{"compound": "cubic Na₈OS₃", "space_group": "Pm3̄m", "method": "r2SCAN+rVV10", "enthalpy of mixing ΔH_mix from the Fm3̄m end members Na₂O and Na₂S [meV/atom]": 51.49}